Simulation summary

* barium magnesium fluoride (BaMgF4) in #36: r2SCAN meta-GGA unit cell volume 347.5 Å³, number of atoms in the cell 24
* BaCaBe4N4 in P4/nbm: r2SCAN+rVV10 cell volume V 235.4 Å³, number of atoms in the cell 20
* Ag2RhZn5 in #139: r2SCAN meta-GGA unit cell volume (16 atoms) 232.1 Å³, volume per atom 14.51 Å³
* BaCdFP in #129: GGA-PBE conventional cell volume (Z = 2) 184.1 Å³
* K2P3 in #69: r2SCAN+rVV10 unit cell volume (40 atoms) 1119 Å³, volume per atom 27.97 Å³
* AgAl2Ti in #187: DFT-LDA conventional cell volume (Z = 1) 62.39 Å³, volume per atom 15.60 Å³
* CaSc2AlO in P4/mmm: SevenNet-0 (machine-learned potential) unit cell volume 93.11 Å³, number of formula units Z 1, volume per atom 18.62 Å³
* SiO2 in C2221: SCAN+rVV10 volume of the unit cell 344.7 Å³, number of formula units Z 8, volume per atom 14.36 Å³
* AuLa3Ni2 in #123: GGA-PBEsol cell volume V 135.5 Å³, number of formula units Z 1
* PtS4Se2Ta2 in #12: HSE06+D3(BJ) unit cell volume 339.3 Å³, number of atoms in the cell 18
* CaCd2PtSr4 in #69: r2SCAN meta-GGA cell volume V 2239 Å³, number of formula units Z 8
* NaPbTiBiO6 in F-43m: MACE-MPA-0 (machine-learned potential) unit cell volume (Z = 4) 543.1 Å³